First-principles data

yttrium gold selenide (YAuSe2) in R-3m; DFT-r2SCAN; volume of the conventional unit cell (hexagonal axes): 364.1 Å³; number of formula units Z: 3; volume per atom: 30.34 Å³
cesium arsenide (Cs2As3) in Fmmm; DFT-PBE; unit cell volume: 1679 Å³; number of formula units Z: 8; volume per atom: 41.98 Å³
Sm2Pt9Al3 intermetallic in C2/c; DFT-r2SCAN; volume of the unit cell: 943.6 Å³; number of formula units Z: 4
lithium thallium molybdenum fluoride (Li2Tl3MoF9) in P-3m1; r²SCAN+U; unit cell volume: 223.0 Å³; number of atoms in the cell: 15
titanium nickel silicide (TiNiSi3) in Cmmm; PET-OMat-S (machine-learned potential); unit cell volume (20 atoms): 286.5 Å³; volume per atom: 14.32 Å³
Ge3O8Sn in Cmmm; MACE-MPA-0 (machine-learned potential); unit cell volume (24 atoms): 250.1 Å³
L-SbOF in Pnma; DFT-r2SCAN; unit cell volume (Z = 4): 202.8 Å³; volume per atom: 16.90 Å³
AlB2N3 in Cm; MACE-MPA-0 (machine-learned potential); cell volume V: 232.0 Å³; number of atoms in the cell: 24
HfWZr2Si4 in Pmm2; HISS; volume of the conventional unit cell (8 atoms): 136.7 Å³
O48Si15TcZn16 in P1; DFT-r2SCAN; unit cell volume (80 atoms): 887.2 Å³
Tl in P63/mmc; DFT-r2SCAN; unit cell volume (2 atoms): 60.20 Å³
Cd4Se3Te in P-43m; PET-OMAD-S (machine-learned potential); unit cell volume: 236.8 Å³; number of formula units Z: 1
cristobalite-type boron arsenate in I-4; DFT-PBE; cell volume V (12 atoms): 144.6 Å³
silver mercury zinc chloride (Ag2HgZnCl4) in I-42m; DFT-r2SCAN; conventional cell volume: 430.7 Å³; number of formula units Z: 2
RaB2O4 in Pbcn; DFT-r2SCAN; cell volume V (Z = 4): 422.5 Å³
strontium silver phosphide (SrAgP) in P6_3/mmc; DFT-HSE06; cell volume V (6 atoms): 140.5 Å³; volume per atom: 23.41 Å³